Computed values

crystal  space group  theory  unit cell volume (Z = 2) [Å³]  volume per atom [Å³]
AuBi3  P2_1/m, No. 11  r2SCAN+rVV10  228.1  28.51